Calculated properties

Q: What does r2SCAN give for CsHg2TlTe2Se2 (space group C2, no. 5)?
A: The average bond length from Te to its 2 closest atoms is 2.765 angstrom and the average bond length from Se to its 2 closest atoms is 2.591 angstrom.